Simulation summary

* Tl6SnI10 (P-31c): HSE06, on r2SCAN's cells HSE06 hydrostatic gap deformation potential ∂Eg/∂ln V 3.76 eV, dE_g/dP (HSE06) -253.7 meV per GPa